Computed values

uranyl dihydroxide in Cmce, (001) face, OH termination above O, from the bulk band edges | hybrid DFT (HSE06) | surface EA 4.3 eV
ordered InP0.8Sb0.2 in Cm, (010) face, 4.2 Å film | hybrid DFT (HSE06) | surface EA 3.3 eV
Sr3AlSb3 in Cmce, (100) face, 2 Sr termination above 2 Sb, from the bulk band edges | hybrid DFT (HSE06) | surface EA 2.8 eV
delafossite YCuO2 in R-3m, (11-20) face, YCuO2 termination above YCuO2, from the bulk band edges | hybrid DFT (HSE06) | surface EA 0.8 eV
beryllium dihydride in I-42d, (110) face, 11.1 Å film | r2SCAN+rVV10 | surface EA 3.4 eV
CsOH·2H2O in Pca21, (110) face, 2 H (out of OH2) termination above O2H2 (out of O2H4), a half layer of H, 2 H (out of O2H4), O (out of OH2) and OH, from the bulk band edges | hybrid DFT (HSE06) | surface EA 0.3 eV
mercuric tungstate in C2/c, (111) face, O termination above O and O, from the bulk band edges | DFT (r2SCAN) | surface EA 4.9 eV
thallium(I) metaphosphate in P21/c, (001) face, 18.1 Å film | r2SCAN+rVV10 | surface EA 2.6 eV
Sr2InTaO6 in C2/m, (31-1) face, O termination above O and O, from the bulk band edges | hybrid DFT (HSE06) | surface EA 1.7 eV
CaBiO2Cl in P21/m, (010) face, 8.2 Å film | hybrid DFT (HSE06) | surface EA 2.2 eV
Cu2CdSnTe3S in Cm, (11-1) face, a half layer of Cd termination above Te, from the bulk band edges | hybrid DFT (HSE06) | surface EA 3.9 eV
dicalcium manganate, (010)-oriented film, about 14 Å thick (on the ordered crystal's own axes) | DFT (PBEsol) | EA 2.9 eV
strontium gallium sulfide in Fddd, (011) face, S termination above 3 S, from the bulk band edges | hybrid DFT (HSE06) | surface EA 3.2 eV
NaMg2AlS4 in I-42m, (100) face, 15.0 Å film | WC | surface EA 3.6 eV
SrS2 in I4/mcm, (100) surface, ending in half a plane of Sr over S, from the bulk band edges | hybrid DFT (HSE06) | surface EA 1.8 eV
Pb3SSeTe in P21/m, (010) face, 8.7 Å film | r2SCAN+rVV10 | surface EA 3.5 eV